formula & theory & remark & inverse interface capacitance with relaxed ions [m²/F] & added equivalent oxide thickness with relaxed ions [Å] \\
\hline
BN(0001) [P6₃/mmc] on top of Au(111) [Fm-3m] & r²SCAN+rVV10 & an idealized interface; this method failed its lab check & 1.7 & 0.6 \\